## Ga3Au9Ca2 (C222)
r2SCAN results
ΔE_hull: 41 meV per atom
cohesive energy: 3.55 eV atom⁻¹
total density of states (TDOS) at E_F: 0.28 per eV per atom
Sommerfeld constant without mass enhancement: 9.4 mJ/(mol K²)
calculated density: 12.97 g/cm3
ΔH_f (incl. SOC): -0.446 eV atom⁻¹

## Zr3Al (Pmmn)
r2SCAN results
ΔE_hull: 39 meV per atom
cohesive energy: 5.44 eV atom⁻¹
total density of states (TDOS) at E_F: 0.78 per eV per atom
Sommerfeld constant without mass enhancement: 7.32 mJ/(mol K²)
calculated density: 5.88 g/cm3
measured: Zr3Al (Pm-3m): density 5.971 g/cm³ (X-ray density)

## La2Rh7 (P63/mmc)
r2SCAN results
ΔE_hull: 9 meV per atom
cohesive energy: 5.59 eV atom⁻¹
total density of states (TDOS) at E_F: 0.96 per eV per atom
Sommerfeld constant without mass enhancement: 20.34 mJ/(mol K²)
calculated density: 10.34 g/cm3

## Au3Mg6Ba (P21/m)
r2SCAN results
ΔE_hull: 58 meV per atom
cohesive energy: 2.72 eV atom⁻¹
total density of states (TDOS) at E_F: 0.43 per eV per atom
Sommerfeld constant without mass enhancement: 10.1 mJ/(mol K²)
calculated density: 6.18 g/cm3
ΔH_f (incl. SOC): -0.474 eV atom⁻¹

## Pt2CoV (P4/mmm)
r2SCAN results
ΔE_hull: 30 meV per atom
cohesive energy: 5.62 eV atom⁻¹
total density of states (TDOS) at E_F: 0.69 per eV per atom
Sommerfeld constant without mass enhancement: 6.52 mJ/(mol K²)
calculated density: 15.06 g/cm3
ΔH_f (incl. SOC): -0.422 eV atom⁻¹

## ZnIr5Ta4 (P4/mmm)
r2SCAN results
ΔE_hull: 54 meV per atom
cohesive energy: 7.48 eV atom⁻¹
total density of states (TDOS) at E_F: 0.73 per eV per atom
Sommerfeld constant without mass enhancement: 17.1 mJ/(mol K²)
calculated density: 18.85 g/cm3
ΔH_f (incl. SOC): -0.593 eV atom⁻¹

## AlGa2Ti (I-4m2)
r2SCAN results
ΔE_hull: 0.0 meV per atom
cohesive energy: 3.92 eV atom⁻¹
total density of states (TDOS) at E_F: 0.34 per eV per atom
Sommerfeld constant without mass enhancement: 3.20 mJ/(mol K²)
calculated density: 5.75 g/cm3

## CuMg15 (P-6m2)
r2SCAN results
ΔE_hull: 41 meV per atom
cohesive energy: 1.82 eV atom⁻¹
total density of states (TDOS) at E_F: 0.36 per eV per atom
Sommerfeld constant without mass enhancement: 13.4 mJ/(mol K²)
calculated density: 2.07 g/cm3

## Sn5Rh3Ce2 (Cmc21)
r2SCAN results
ΔE_hull: 0.0 meV per atom
cohesive energy: 4.82 eV atom⁻¹
total density of states (TDOS) at E_F: 0.88 per eV per atom
Sommerfeld constant without mass enhancement: 20.6 mJ/(mol K²)
calculated density: 9.02 g/cm3
ΔH_f (incl. SOC): -0.758 eV atom⁻¹

## Fe2CoAl8 (C2/m)
r2SCAN results
ΔE_hull: 102 meV per atom
cohesive energy: 4.08 eV atom⁻¹
total density of states (TDOS) at E_F: 0.33 per eV per atom
Sommerfeld constant without mass enhancement: 8.5 mJ/(mol K²)
calculated density: 4.08 g/cm3

## SnIn7Sr2 (P-4m2)
r2SCAN results
ΔE_hull: 26 meV per atom
cohesive energy: 2.74 eV atom⁻¹
total density of states (TDOS) at E_F: 0.25 per eV per atom
Sommerfeld constant without mass enhancement: 6.0 mJ/(mol K²)
calculated density: 6.13 g/cm3
ΔH_f (incl. SOC): -0.380 eV atom⁻¹

## B2 ZnGd
r2SCAN results
ΔE_hull: 0.0 meV per atom
cohesive energy: 3.09 eV atom⁻¹
total density of states (TDOS) at E_F: 0.61 per eV per atom
Sommerfeld constant without mass enhancement: 2.86 mJ/(mol K²)
calculated density: 8.03 g/cm3
measured: density 7.923 g/cm³ (CsCl type, powder, 302 K, X-ray diffraction)